## Ni₂Mo₅Se₁₃ [P-6m2]
DFT-r2SCAN results
calculated density: 6.43 g/cm³
E_compound − E_competing phases: 39 meV atom⁻¹
energy of cohesion: 4.13 eV/atom
density of states at the Fermi level: 0.13 per eV per atom

## Pd₈As [Cmmm]
DFT-PBE results
calculated density: 10.77 g/cm³
E_compound − E_competing phases: 9 meV atom⁻¹
energy of cohesion: 3.80 eV/atom
density of states at the Fermi level: 1.00 per eV per atom

## In2Ti3TeO12 [Cmm2]
DFT-r2SCAN results
calculated density: 5.60 g/cm³
E_compound − E_competing phases: 53 meV atom⁻¹
energy of cohesion: 5.47 eV/atom

## Ti₃Ni₄ [R-3]
DFT-r2SCAN results
calculated density: 6.99 g/cm³
E_compound − E_competing phases: 16 meV atom⁻¹
energy of cohesion: 5.07 eV/atom
density of states at the Fermi level: 0.67 per eV per atom